orthorhombic V₅Ni₂Ru (space group Pmm2) | r2SCAN meta-GGA | unit cell volume (Z = 1) 100.6 Å³